| Formula | Space group | Case | Theory | Remark | Result |
|---|---|---|---|---|---|
| CaB₅O₈(OH)·H₂O | P2₁/c | Vac_O, Wyckoff position 4e (0.39, 0.67, 0.28), at the chemical potential limit most favorable to the defect | r²SCAN+rVV10 with HSE06 band edges | further charges may be stable | formation energy in the +2 charge state with the Fermi level at the valence band maximum 0.25 eV; formation energy in the +1 charge state with the Fermi level at the valence band maximum 2.75 eV; formation energy in the 0 charge state with the Fermi level at the valence band maximum 3.69 eV |
| ferroelectric orthorhombic ZrO₂ | - | Sn_Zr, at the allowed chemical potentials that minimize its formation energy | r²SCAN with HSE06 band edges | further charges may be stable | formation energy in the 0 charge state with the Fermi level at the valence band maximum 0.62 eV; formation energy in the -1 charge state with the Fermi level at the valence band maximum 5.20 eV; formation energy in the -2 charge state with the Fermi level at the valence band maximum 9.32 eV |
| InGeSe | R3̄m | Vac_Se, at the allowed chemical potentials that minimize its formation energy | r²SCAN+rVV10 with HSE06 band edges | - | formation energy in the +2 charge state with the Fermi level at the valence band maximum 1.95 eV; formation energy in the +1 charge state with the Fermi level at the valence band maximum 1.67 eV; formation energy in the 0 charge state with the Fermi level at the valence band maximum 1.29 eV; formation energy in the -1 charge state with the Fermi level at the valence band maximum 2.02 eV; formation energy in the -2 charge state with the Fermi level at the valence band maximum 3.03 eV |
| RhF3 | R-3c | S on F's site, in the growth that favours it most | r²SCAN with HSE06 band edges | - | formation energy in the 0 charge state with the Fermi level at the valence band maximum 1.23 eV; formation energy in the -1 charge state with the Fermi level at the valence band maximum 4.08 eV |